Computed values

CsBr<sub>2</sub>F (Amm2) by r²SCAN+rVV10 -> magnetic moment per formula unit 0.00 μB
GdCo2Ge2 (I4/mmm) by LDA+U -> magnetic moment per formula unit 0.00 μB